Calculated properties

formula & symmetry & case & functional & result \\
\hline
cadmium hexafluorozirconate & No. 225 & (001)-oriented surface, d$_{slab}$ = 8.4 Å & PBEsol & valence band maximum below the vacuum level 9.9 eV \\
FeRh2Al4 & I4/mmm & - & r2SCAN & atomic volume 14 Å3/atom \\
Pt$_{7}$Ag$_{4}$ & No. 12 & - & r2SCAN & formation enthalpy 0.0 eV per atom \\
YTaCo2 & P4/mmm & - & r2SCAN & real dielectric function ε$_{1}$(633 nm) 9.7; imaginary part of the dielectric constant at a wavelength of 633 nm 23 \\